DFT results

formula, space group, method, result
cubic RuSeS, P2_13, DFT (r2SCAN), mean vibrational wavenumber of the Ru sublattice 212 cm^-1; mean vibrational wavenumber of the Se sublattice 215 cm^-1; mean vibrational wavenumber of the S sublattice 331 cm^-1
triclinic MnFeTi2O6, P1, r2SCAN+U, mean vibrational wavenumber of the Mn sublattice 189 cm^-1; mean vibrational wavenumber of the Fe sublattice 195 cm^-1; mean vibrational wavenumber of the Ti sublattice 320 cm^-1; mean vibrational wavenumber of the O sublattice 430 cm^-1
Nb(S2)(P2S6), Cmce, r2SCAN+rVV10, mean vibrational wavenumber of the Nb sublattice 231 cm^-1; mean vibrational wavenumber of the P sublattice 402 cm^-1; mean vibrational wavenumber of the S sublattice 260 cm^-1